{"compound": "TiMo2C2", "space_group": "R-3m", "method": "isotropic Eliashberg theory in PBEsol", "Tc (isotropic Migdal–Eliashberg) [K]": 7.7}